{"formula": "LaPtNiZn intermetallic", "sg": "R3m", "xc": "r²SCAN", "density of states within about 0.2 eV of the Fermi level [states/eV per atom]": 0.480, "mean Fermi velocity [10⁵ m/s]": 4.436, "Drude plasma energy (mean over directions) [eV]": 4.105, "Drude plasma energy (in the basal plane) [eV]": 4.526, "Drude plasma energy (along c) [eV]": 3.096, "resistivity times mean free path, ρλ (mean over directions) [10⁻¹⁶ Ω m²]": 16.59}